Task: estimate the r2SCAN result for a fluorine interstitial defect (F_{i}) in Mg2Cd3In6 (space group P-1).
Answer: relaxation volume of one F interstitial 12.9 Å^3 and net spin moment change of the simulation cell after inserting one fluorine atom 0.00 μ_B